First-principles data

Q: What does DFT (LDA) give for Y₄Ga₃Si in Cm, no. 8?
A: The DOS near EF (about ±0.4 eV) is 0.727 states/eV per atom and the energy relative to the composition-weighted average of YGa and YSi in their Cmcm forms is -11.39 meV per atom.

Q: What does r²SCAN+U give for BaCo2Sn2O7 in C2/m?
A: The rms displacement u_rms of Ba along [100] at T = 298 K is 0.075 Å, the b-axis RMS displacement of Ba at 298 K is 0.075 Å, the 298 K rms displacement ⟨u_c²⟩^(1/2) of barium atoms is 0.092 Å, the rms displacement u_rms of Co along [100] at T = 298 K is 0.066 Å, the b-axis RMS displacement of Co at 298 K is 0.063 Å and the 298 K rms displacement ⟨u_c²⟩^(1/2) of cobalt atoms is 0.078 Å.

Task: estimate the hybrid DFT (HSE06) result for CrIr3 in Pm-3m (+3% uniaxial strain along [111]) (remark: doubtful).
Answer: magnetization M 0.33 Bohr magnetons per atom

Q: What does TASK give for LaMnFeSi₂ in I4̄m2, no. 119?
A: The DOS near EF (about ±0.4 eV) is 0.678 states/eV per atom, the spin polarization around the Fermi energy is -56.18 % and the maximum spin magnetic moment on a single atom is 3.743 Bohr magnetons.

Task: estimate the DFT (r2SCAN) result for LaNi₂Pt₃ in P6/mmm, no. 191.
Answer: max. atomic-sphere spin moment ms 0.39 Bohr magnetons

Q: What does DFT (r2SCAN) give for LaHfCu₁₀ in Pmmm, no. 47?
A: The formation energy per atom is -0.08 eV per atom.

Task: estimate the r²SCAN+U shifted to the HSE06 gap result for NiInGaO₄ in Imma, no. 74.
Answer: RI (long-wavelength limit) 1.97, electronic dielectric constant 3.87, optical constant n at 589 nm 2.01, optical anisotropy Δn in the long-wavelength limit 0.028, birefringence at 589 nm 0.029 and Vd 29

Task: estimate the DFT (r2SCAN) result for chalcopyrite ZnSiP2 in I-42d.
Answer: S11 + S12 at 0 K 6.77 1/TPa, elastic compliance S13 at 0 K -3.08 1/TPa and elastic compliance S33 at 0 K 9.65 1/TPa

Task: estimate the r²SCAN shifted to the HSE06 gap result for Ba₈In₆O₁₇ in C2/m, no. 12.
Answer: RI (long-wavelength limit) 2.01, electronic dielectric constant 4.03, optical constant n at 589 nm 2.14, optical anisotropy Δn in the long-wavelength limit 0.101, birefringence at 589 nm 0.162 and E_onset (direct absorption, α = 1/μm) 2.24 eV

Task: estimate the DFT (r2SCAN) result for Ca₂In₈Ga in P4/mmm, no. 123.
Answer: bulk modulus B0 43 GPa

Task: estimate the r²SCAN+DMFT at 600 K with no U on the anions and a fixed double counting, paramagnetic result for spinel tricobalt tetraselenide (double counting: fixed, bands: r2scan, kelvin: 600).
Answer: DMFT gap in the paramagnetic phase 0.0 eV, maximum persistent local magnetic moment along one axis in the paramagnetic state (DMFT) 1.16 Bohr magnetons and highest DMFT-calculated instantaneous local moment along the quantization axis 1.73 Bohr magnetons

Q: What does CHGNet 0.3.0 (machine-learned potential) give for La₂NiP₂ in I4/mmm, no. 139 ((100) in-plane biaxial strain of +1.5%) (remark: without LO-TO splitting)?
A: The highest phonon wavenumber at q = 0 (without LO–TO splitting) is 339 1/cm.

Q: What does r²SCAN+rVV10 give for hexagonal TlInS₂(0001) grown on rhombohedral InSe(0001)?
A: The work of separation is 0.21 J/m2, the smallest cross-interface atomic separation is 3.61 Å and the interfacial dipole shift is -0.23 eV.

Q: What does vdW-DF3-opt2 give for ordered AlP₀.₅Sb₀.₅ in Pmn2₁, no. 31?
A: The volume is 24.8 Å^3/atom.

Q: What does DFT (r2SCAN) give for Sr₃PtAu₂ in Cmmm, no. 65?
A: The electronic DOS at the Fermi energy is 0.55 per eV per atom.

Task: estimate the r²SCAN and r²SCAN+rVV10 result for Ba₂Sr₂BiSbO in I4mm, no. 107.
Answer: max. EO coefficient rij 3.55 pm/V, max. electro-optic FOM (n³r) 87.3 pm/V and highest n³r normalized by the relative permittivity in the field direction 2.95 pm/V

Q: What does DFT-PBEsol give for MgCdZnO3 in P-3m1 (-3% uniaxial strain along [0001])?
A: The softest optical mode frequency at q = 0 (negative if unstable) is 62.54 1/cm.

Q: What does hybrid DFT (HSE06) give for v(In)⁰ in Zr₃Co₂In₃ in P31m, no. 157 (supercell size: 24 atoms, reference: pure elements) (remark: doubtful: it includes the strain energy of another functional's geometry)?
A: The formation energy is 2.56 eV.

Task: estimate the DFT (r2SCAN) result for Tl(Hg) in Ag₂HgSnS₂Te₂ in C2, no. 5 (substitution level 1/4).
Answer: substitution energy 0.21 eV

Task: estimate the DFT (r2SCAN) result for Y5Zr3 in Cmmm.
Answer: volume 28.6 Å^3/atom

Task: estimate the DFT (r2SCAN) result for Ba₂CuScO₄ in P4/mmm, no. 123.
Answer: rms atomic displacement of barium per Cartesian direction at 0 K 0.037 Å, rms atomic displacement of copper per Cartesian direction at 0 K 0.046 Å, rms atomic displacement of scandium per Cartesian direction at 0 K 0.041 Å and rms atomic displacement of oxygen per Cartesian direction at 0 K 0.064 Å

Q: What does r²SCAN+rVV10 give for B1 NdS(100) grown on tetragonal HgCdTe₂(001) [zincblende (100)] (remark: this method failed a lab check: work of separation)?
A: The work of separation is 0.89 J/m2.

Q: What does DFT (r2SCAN) give for SrAu2Al4 in Pnma?
A: The volume is 20.0 Å^3/atom.

Task: estimate the r²SCAN+U result for Ca2Cr2O5 in Ima2.
Answer: rms displacement u_rms of O along [100] at T = 298 K 0.088 Å, b-axis RMS displacement of O at 298 K 0.082 Å and 298 K rms displacement ⟨u_c²⟩^(1/2) of oxygen atoms 0.100 Å